C22H29BO4 in P1
functional: r²SCAN+rVV10 shifted to the HSE06 gap
refractive index at 589 nm for light polarized at 34° to b: 1.57
n(589 nm) nearly ⊥ bc: 1.74
index of refraction at 589 nm for light polarized 54° from the c-axis: 1.87

BaBiVO5 in P-1
functional: r²SCAN shifted to the HSE06 gap
index of refraction at 34° to the a-axis for a wavelength of 589 nm: 2.05
refractive index at 589 nm for light polarized at 33° to b: 2.07
index of refraction at 589 nm for light polarized 44° from the c-axis: 2.13

PuB2O6 in C2
functional: r²SCAN+rVV10 shifted to the HSE06 gap
index of refraction at 51° to the a-axis for a wavelength of 589 nm: 1.75
index of refraction along b at a wavelength of 589 nm: 1.80
index of refraction at 589 nm for light polarized 32° from the c-axis: 1.91

BiZrO4 in P-1
functional: r²SCAN shifted to the HSE06 gap
index of refraction at 589 nm for light polarized 21° from the c-axis: 2.37
refractive index at 589 nm for light polarized at 37° to b: 2.44
index of refraction at 35° to the a-axis for a wavelength of 589 nm: 2.49

melilite-type Ba2ZnGe2O7
functional: r²SCAN shifted to the HSE06 gap
refractive index perpendicular to the c axis at 589 nm: 1.75
index of refraction along c at a wavelength of 589 nm: 1.78
experiment: refractive index = 1.764 (at 589 nm, greatest principal value), refractive index = 1.752 (at 589 nm, middle principal value)

Ba2Ca3Bi4 in P2_1/c
functional: r²SCAN+rVV10 shifted to the HSE06 gap
index of refraction at 27° to the a-axis for a wavelength of 589 nm: 3.23
index of refraction at 589 nm for light polarized 46° from the c-axis: 3.74
index of refraction along b at a wavelength of 589 nm: 3.89

FrAuPuSe3 in Cmcm
functional: r²SCAN+rVV10 shifted to the HSE06 gap
n_a(589 nm): 2.27
index of refraction along b at a wavelength of 589 nm: 2.66
index of refraction along c at a wavelength of 589 nm: 1.39

Ag2ScCl5 in Cmcm
functional: r²SCAN+rVV10 shifted to the HSE06 gap
n_a(589 nm): 1.88
index of refraction along b at a wavelength of 589 nm: 1.88
index of refraction along c at a wavelength of 589 nm: 1.91